{"formula": "Y5Ge3O", "sg": "P63/mcm", "case": "point defect Sc_Y (8-fold site), 1 out of 20", "xc": "DFT-r2SCAN", "DOS near EF (about ±0.4 eV) [states/eV per atom]": 0.389}
{"formula": "barium vanadium sulfide BaVS3", "sg": "Cc", "xc": "DFT-r2SCAN", "energy above the ground-state hull [meV per atom]": 6, "atomisation energy per atom [eV per atom]": 4.78, "density [g/cc]": 3.98, "experiment": "BaVS3 (hexagonal, P63/mmc): density = 4.28 g/cm³ (X-ray diffraction)"}
{"formula": "rubidium iron oxide Rb8Fe2O7", "sg": "P21/c", "xc": "r2SCAN+U shifted to the HSE06 gap", "static refractive index n(0)": 1.75, "ε_inf": 3.07, "index of refraction at 589 nm": 1.81, "birefringence Δn at long wavelengths": 0.022, "birefringence at 589 nm": 0.029, "Abbe number Vd": 18}
{"formula": "Rb5CuO2(CO3)", "sg": "Pmm2", "xc": "DFT-r2SCAN", "energy separation between the two highest valence bands [eV]": 0.05}
{"formula": "Ag2InSe2S", "sg": "Cc", "xc": "r2SCAN+rVV10", "magnitude of the S quadrupole coupling constant [MHz]": 6.82, "highest S NQR frequency [MHz]": 3.45}
{"formula": "FePd2Pt9 intermetallic", "sg": "P4/mmm", "xc": "DFT-r2SCAN", "average volume per atom [Å3/atom]": 15.0}
{"formula": "F-43m AlP(100) on Pbam PbZrO3(001)", "xc": "r2SCAN+rVV10", "minimum interfacial distance [angstrom]": 1.61}
{"formula": "Mg14ZrNi intermetallic", "sg": "P-6m2", "xc": "DFT-r2SCAN", "plasma frequency ωp [eV]": 3.60, "r.m.s. Fermi speed [×10⁵ m/s]": 5.39, "electrical resistivity times electron MFP [×10⁻¹⁶ Ω m²]": 23.1, "smallest principal plasma frequency [eV]": 2.27, "maximum plasma energy ħω_p [eV]": 4.10, "ρλ product along the best axis [×10⁻¹⁶ Ω m²]": 18.6}
{"formula": "Mg3CdS4", "sg": "Cmmm", "case": "(100) surface", "xc": "r2SCAN+rVV10", "γ_surf [J/m²]": 0.61}
{"formula": "AgCu2Sn4", "case": "(10-11) film, about 7 Å thick (on the ordered crystal's own axes), with In for the outermost Sn", "xc": "optPBE-vdW", "vacuum work function [eV]": 4.15}
{"formula": "WMo2Te2Se4", "sg": "P3m1", "case": "holes", "xc": "HSE06+SOC", "Seebeck coefficient S at T = 300 K and doping concentration 1e+18 cm⁻³ [μV K⁻¹]": 590, "Seebeck coefficient S at T = 300 K and doping concentration 1e+19 cm⁻³ [μV K⁻¹]": 393, "Seebeck coefficient S at T = 300 K and doping concentration 1e+20 cm⁻³ [μV K⁻¹]": 200, "Seebeck coefficient S at T = 300 K and doping concentration 1e+21 cm⁻³ [μV K⁻¹]": 33}
{"formula": "HfIr4Zn2Sn intermetallic", "sg": "P4/mmm", "xc": "DFT-r2SCAN", "Hf-5d N(EF) per eV per Hf atom": 0.12, "Ir-5d N(EF) per eV per Ir atom": 0.27, "Zn-3d N(EF) per eV per Zn atom": 0.009, "Sn-5s N(EF) per eV per Sn atom": 0.035, "Sn-5p N(EF) per eV per Sn atom": 0.091}